DFT results

r²SCAN predicts that amorphous Si oxynitride with 5% N (remark: a learned potential made the glass) has a calculated E$_g$ (with band tails) of 4.30 eV.
HSE gives tetragonal PdSe (P4$_2$/m, no. 84) a calculated smallest direct gap of 0.68 eV and a calculated energy gap including spin-orbit interaction of 0.27 eV. When it is measured, the band gap is 0.2 eV (thermal gap).
a thermal average over PBEsol's bands (fitted to HSE06's) gives tetragonal AsErOZn (P4/nmm, no. 129) a conduction-band conductivity mass m*$_σ$ based on HSE06 band energies of 0.303 m_0.
r²SCAN+rVV10 predicts that iridium-193 Mössbauer spectra of tetragonal IrRbRhSb$_2$ (I-4m2, no. 119) has an isomer shift at Ir nuclei with respect to a metallic Ir absorber of -0.66 mm/s.
r²SCAN predicts that hexagonal GaYZn (P-6m2, no. 187) has an electronic density of states at the Fermi level N(E$_F$) of 0.56 per eV per atom.
GGA-PBEsol gives tetragonal RhTi$_2$Zr (P4/mmm, no. 123) an electronic DOS in a window of about ±0.2 eV centered on the Fermi energy of 1.055 states/eV per atom, an average v$_F$ of 2.861 10⁵ m/s, a polycrystalline shear modulus in the Voigt-Reuss-Hill approximation of 47.46 GPa, a Hill-averaged Young's modulus of 127.8 GPa, a single-crystal elastic constant C11 of 183.6 GPa and a single-crystal elastic constant C12 of 144.9 GPa.
r²SCAN gives orthorhombic Ga$_3$PSe$_3$ (Pmn2$_1$, no. 31) (T = 300 K) a third-order anharmonic force in classically sampled thermal configurations as a percent of the harmonic force of 17, a percentage contribution of four-phonon processes to the scattering of heat-carrying phonons of 14 and a tunnelling contribution as a percentage of thermal conductivity of 1.
r²SCAN with spin–orbit coupling gives tetragonal CoMnRh$_2$ (P4/mmm, no. 123) an orbital moment of Co for c-axis magnetisation of 0.073 Bohr magnetons and a m$_L$(Co) with spins along the a direction of 0.079 Bohr magnetons.
r²SCAN predicts that Ca2LaAl9 (R-3m) has an electronic density of states at the Fermi level N(E$_F$) of 0.48 per eV per atom.
r²SCAN predicts that Ti2CrSn4 (C2/m) has a net magnetic moment μ of 0.0 Bohr magnetons per atom.
r²SCAN with HSE06 band edges predicts that Se at the P position in monoclinic Ca$_5$P$_8$ (C2/m, no. 12) (4i site at (0.28, 0, 0.74), under the growth conditions most favorable for the defect) has an energy of formation for net charge +1 with the electron chemical potential at the VBM of 0.06 eV and an energy of formation for net charge -1 with the electron chemical potential at the VBM of 2.84 eV.
r²SCAN+rVV10 with HSE06 band edges predicts that Ta at the Th position in β-Cl$_4$Th has a ZPL for capture of a valence-band hole (initial charge state 0) of 2.66 eV, a structural relaxation energy after a defect of charge 0 captures a hole of 0.75 eV, an average vibrational quantum for hole capture by a center of charge 0 of 28 meV, a classical barrier ΔE$_b$ for non-radiative hole capture in the 0 charge state of 1.21 eV, a PL peak position for radiative hole capture by the 0 charge state of 1.91 eV and an emission linewidth at 300 K for hole capture by the 0 charge state of 0.49 eV.
r²SCAN predicts that Na2AcNpO6 (P21/c) has an energy difference between the first and second conduction bands of 0.00 eV, an effective mass of a hole (m*$_h$) of 4.0 m_0, a density-of-states mass m$_d$* for holes of 7.2 m_0, a VB effective density of states at 300 K of 4.9e+20 cm^-3 and an energy offset between the first and second valence bands of 0.00 eV.
r²SCAN+rVV10 gives Cs2HgTeBr6 (Fm-3m) a Cs 5p orbital occupancy per atom of 6.0, an E$_F$-referenced center of mass of the occupied Cs 5p partial DOS of -9.30 eV, a Hg 5d orbital occupancy per atom of 10, an E$_F$-referenced center of mass of the occupied Hg 5d partial DOS of -6.97 eV, a Te 5s orbital occupancy per atom of 2.0 and an E$_F$-referenced center of mass of the occupied Te 5s partial DOS of -12.41 eV.
r²SCAN+rVV10 with HSE06 band edges gives a K vacancy defect in monoclinic As$_2$BK$_3$ (C2/c, no. 15) (Wyckoff 4e, fractional coordinates (0, 0.15, 0.25), defect formation energy minimized over allowed chemical potentials) (remark: further charges may be stable) a formation energy ΔE$_f$ with the Fermi level at the center of the bandgap of 0.93 eV.
r²SCAN+rVV10 gives monoclinic Bi$_2$BrS$_4$Sb (C2/m, no. 12) an energy above hull (E$_{hull}$) of 29 meV per atom, a cohesion energy of 3.17 eV atom⁻¹, a density ρ of 6.32 g/cm3 and a ΔE$_f$ with SOC of -0.375 eV atom⁻¹.
GGA-PBEsol predicts that monoclinic Br$_6$HfIn$_2$ (C2/m, no. 12) has a relative permittivity ε$_r$ (electronic contribution, averaged over directions) of 5.143 and a direction-averaged n(0) of 2.268.
N12 gives W4Nb3Mo (Cm) an electronic DOS in a window of about ±0.2 eV centered on the Fermi energy of 0.489 states/eV per atom.
r²SCAN+rVV10 gives the (001) surface of TlI (Cmcm) (ending in TlI over TlI) a perpendicular relaxation of the outermost thallium atoms away from the slab's central plane of -0.11 angstrom and a perpendicular relaxation of the outermost iodine atoms away from the slab's central plane of -0.01 angstrom.
r²SCAN predicts that monoclinic Hf$_6$N$_5$ (C2/m, no. 12) has a B$_0$ of 250 GPa.
r²SCAN gives pyrochlore Ge$_2$O$_7$Y$_2$ (Fd-3m, no. 227) an average second-order on-site IFC of Y atoms of 251 N/m, an average second-order on-site IFC of Ge atoms of 393 N/m and an average second-order on-site IFC of O atoms of 237 N/m.
r²SCAN gives tetragonal MnNi$_6$V (P4/mmm, no. 123) a shear modulus μ of 104 GPa, a Young modulus of 267 GPa, a negative ratio of transverse to axial strain of 0.29, a density ρ of 8.63 g/cm3, a bulk modulus of elasticity of 208 GPa and a universal anisotropy index (5G_V/G$_R$ + K$_V$/K$_R$ − 6) of 0.79.
GGA-PBEsol predicts that orthorhombic GePt$_3$Si$_2$ (C222, no. 21) (remark: without LO-TO splitting) has a maximum zone-center phonon frequency (no LO-TO splitting) of 356 cm^-1.
r²SCAN predicts that cubic In$_2$LiRu (Fm-3m, no. 225) has a position of the strongest Raman peak of 146 cm^-1.
r²SCAN+U predicts that monoclinic B$_4$BiMn$_3$O$_{12}$ (C2, no. 5) (T = 300 K) has a lattice thermal conductivity (k$_L$) of 4.2 W/mK, an isotopically pure lattice thermal conductivity of 4.2 W/mK, a lattice thermal conductivity κ$_L$ for 100 nm grains of 3.3 W/mK, a lattice thermal diffusivity of 1.6 mm²/s, a C$_V$ of 2.58 MJ/(m³ K) and a heat-capacity-weighted anharmonic linewidth (% of frequency) of 1.8.
r²SCAN predicts that Sc2B3 (I4/mmm) has a mean atomic volume of 14 Å3/atom.
revTPSS gives tetragonal Co$_2$P$_2$Y (I4/mmm, no. 139) ((100) in-plane biaxial strain of -1.6%) an electronic DOS in a window of about ±0.2 eV centered on the Fermi energy of 0.381 states/eV per atom, a spin polarisation in the vicinity of the Fermi level of 0.34 % and a largest single-site spin moment (m$_{max}$) of 0.683 Bohr magnetons.
r²SCAN predicts that CeNi2Sb2 (P4/nmm) has a density ρ of 8.37 g/cm3.
r²SCAN with spin–orbit coupling predicts that monoclinic S$_3$Sb$_2$ (C2/m, no. 12) (remark: The undoped crystal's own electrons and holes change the coefficient by 10 μV/K or more up to 10¹⁸ per cm³ at 900 K, and the second set's often at heavier doping and lower temperature too. Those values hang on the gap, and on giving electrons and holes the same relaxation time. r2SCAN usually makes a gap too narrow. HSE06 gives these bands a gap of 1.55 eV) has an intrinsic electrical conductivity in the most conductive direction divided by the relaxation time at 600 K of 6.1e-05 ×10¹⁸ per Ω m s and an intrinsic electrical conductivity in the most conductive direction divided by the relaxation time at 900 K of 0.0068 ×10¹⁸ per Ω m s.
r²SCAN predicts that orthorhombic F$_6$InMgRb (Imma, no. 74) has an energy offset between the first and second valence bands of 0.00 eV.
PBEsol+D3(BJ) gives tetragonal In$_2$MgTe$_4$ (P-42m, no. 111) a softest optical mode frequency at q = 0 (negative if unstable) of 42.20 cm^-1.
GGA-PBEsol gives trigonal I$_6$MgRbSb (P312, no. 149) a mean atomic volume of 45 Å3/atom.